First-principles data

crystal  space group  theory  remark  result
ordered Zn0.8Hg0.2O  C2/m  AM05  -  conventional cell volume 211.5 Å³; number of atoms in the cell 20
Mo4TaCrTe6  Pm  r2SCAN+rVV10  -  unit-cell volume (Z = 1) 325.2 Å³
HgZn2SSe2  Cmc21  GGA-PBEsol  -  unit-cell volume 558.1 Å³; number of atoms in the cell 24; volume per atom 23.25 Å³
Y3Ru2In  P4/mmm  GGA-PBEsol  -  unit cell volume 127.3 Å³; number of atoms in the cell 6
Sn4Ge10SiC  P1  PET-OMAD-S (machine-learned potential)  -  unit cell volume (16 atoms) 376.8 Å³; volume per atom 23.55 Å³
AlInP2  I-42d  PET-OMat-S (machine-learned potential)  -  volume of the unit cell 374.2 Å³; number of formula units Z 4
Co6ZrHfSc4  I4/mmm  HSEsol  -  unit cell volume 379.0 Å³; number of atoms in the cell 24
Fe3Ir8  C2/m  r²SCAN  -  volume of the conventional unit cell (Z = 2) 301.6 Å³
Sn4MgTe5  I4/m  LAK  -  unit-cell volume (20 atoms) 687.4 Å³; volume per atom 34.37 Å³
Heusler Pd2LiSi  -  r²SCAN  -  volume of the unit cell (16 atoms) 205.8 Å³
Yb2CH2  P-3m1  r²SCAN  -  unit-cell volume (Z = 1) 65.75 Å³; volume per atom 13.15 Å³
CuPdRhHf  Pmmm  DFT-LDA  -  volume of the conventional unit cell 56.72 Å³; number of formula units Z 1
ZnPt3  Fmmm  GGA-PBEsol  -  volume of the unit cell (Z = 4) 234.2 Å³
Ba3Ca2CuV3O13  P63/m  r²SCAN  -  volume of the conventional unit cell 691.7 Å³; number of formula units Z 2
AlB2N3  I-4m2  PET-MAD-S 1.6 (machine-learned potential)  -  unit cell volume (Z = 2) 87.21 Å³
Cr2CN  P4/mmm  SevenNet-l3i5 (machine-learned potential)  not the ground state  cell volume 35.01 Å³; number of atoms in the cell 4; volume per atom 8.752 Å³
InScSb2Se6  Pm  PET-OMat-S+D3(BJ) (machine-learned potential)  -  unit cell volume 257.8 Å³; number of atoms in the cell 10; volume per atom 25.78 Å³
GeC  P63/mmc  r2SCAN+D3(BJ)  -  volume of the conventional unit cell 41.38 Å³; number of formula units Z 2; volume per atom 10.35 Å³
ScZr2Au3Al3  Amm2  DFT-LDA  -  unit-cell volume 319.2 Å³; number of atoms in the cell 18; volume per atom 17.74 Å³
LiSc4Ir2  R-3m  r²SCAN  -  cell volume V (hexagonal axes, 21 atoms) 400.4 Å³; volume per atom 19.07 Å³
Zr4AgAu3Zn4  Imm2  SevenNet-0 (machine-learned potential)  -  unit-cell volume (24 atoms) 442.4 Å³
Al2TeSe2  Cc  r²SCAN  -  volume of the unit cell 550.8 Å³; number of formula units Z 4
ZnBe12Ba  Fm-3c  r²SCAN  -  volume of the unit cell (112 atoms) 1258 Å³
Li3Pt  Pmmm  HSE  -  unit cell volume 57.99 Å³; number of formula units Z 1; volume per atom 14.50 Å³